Computed values

According to r2SCAN+rVV10, Cs₃Tl₃CdCl₈ [R3̄m] has an energy above the hull (EAH) of 69 meV atom⁻¹, a cohesive energy per atom of 3.08 eV atom⁻¹, a density of 4.20 g/cm³ and an E_form (SOC) of -1.629 eV atom⁻¹.